compound & symmetry & theory & remark & result \\
\hline
TiMo2CrN4 & P3m1 & r²SCAN & - & cell volume V 75.74 Å³; number of atoms in the cell 8 \\
Sc3Te2S2 & C2/m, no. 12 & r²SCAN & - & cell volume V 333.6 Å³; number of atoms in the cell 14 \\
strontium lead titanium oxide Sr2PbTiO6 & I4/m, no. 87 & GGA-PBEsol & - & cell volume V (20 atoms) 262.5 Å³ \\
AgCu2TaTe4 & P-42m & r2SCAN+rVV10 & - & cell volume V 221.0 Å³; number of atoms in the cell 8 \\
intermetallic SrMgAu5 & I-4m2, no. 119 & r²SCAN & - & cell volume V 282.6 Å³; number of atoms in the cell 14 \\
In2ThO4 & P4/mmm & r²SCAN & - & cell volume V (7 atoms) 118.1 Å³; volume per atom 16.87 Å³ \\
intermetallic Ti2MoCo & Fm-3m, no. 225 & r²SCAN & - & cell volume V (16 atoms) 226.7 Å³; volume per atom 14.17 Å³ \\
intermetallic TiV2Ir & F-43m, no. 216 & r²SCAN & - & cell volume V 222.3 Å³; number of formula units Z 4 \\
HfPtSe4 & P2/m & PET-MAD-S 1.6+D3(BJ) (machine-learned potential) & - & cell volume V (6 atoms) 138.8 Å³ \\
intermetallic BaCa2Cu2Ga2 & R-3m, no. 166 & MACE-MPA-0 (machine-learned potential) & doubtful: it relaxed to a cell whose proportions differ from the given one's by over 8% & cell volume V (hexagonal axes, 21 atoms) 549.2 Å³ \\
ZnGaNO & Pmc21 & SevenNet-l3i5 (machine-learned potential) & - & cell volume V (Z = 2) 97.11 Å³; volume per atom 12.14 Å³ \\
hafnium tantalum carbide Hf2TaC3 & C2/m, no. 12 & r²SCAN & - & cell volume V 287.0 Å³; number of atoms in the cell 24 \\
Ba3RaF8 & Pm-3m & PET-MAD-S 1.6+D3(BJ) (machine-learned potential) & - & cell volume V 241.7 Å³; number of formula units Z 1; volume per atom 20.14 Å³ \\
Ti2Ni2GeSi3 & Pm, no. 6 & PET-OMat-S (machine-learned potential) & - & cell volume V 112.6 Å³; number of formula units Z 1 \\
lithium silver gallium sulfide LiAgGa2S4 & I-4, no. 82 & GGA-PBE & - & cell volume V 341.1 Å³; number of formula units Z 2; volume per atom 21.32 Å³ \\
calcium platinum titanium oxide CaPt3Ti4O12 & Im-3, no. 204 & HSE & - & cell volume V (40 atoms) 420.0 Å³ \\